{"compound": "Ga1 La1 O3", "space_group": "No. 221", "method": "r2SCAN", "VB1–VB2 splitting [eV]": 0.00}
{"compound": "Cl4 Hf1", "space_group": "No. 13", "method": "r2SCAN+rVV10", "VB1–VB2 splitting [eV]": 0.00}
{"compound": "Cd1 F1 O3 Ta1", "space_group": "No. 11", "method": "r2SCAN", "VB1–VB2 splitting [eV]": 0.00}